Calculated properties

Q: What does r2SCAN meta-GGA give for HfZr2Ni3PdAs4 in Pm?
A: The nearest neighbours (Ni–As) is 2.34 Å, the nearest neighbours (Pd–As) is 2.50 Å, the nearest neighbours (Zr–As) is 2.61 Å and the nearest neighbours (Hf–As) is 2.72 Å.